Computed values

Calculations on hexagonal Ca3(BO3)As (P63/mmc, #194) with r²SCAN yield a ΔEf of -2.63 eV per atom. Calculations on rhombohedral KSmS2 (R-3m, #166) with r²SCAN yield a ΔEf of -2.17 eV per atom.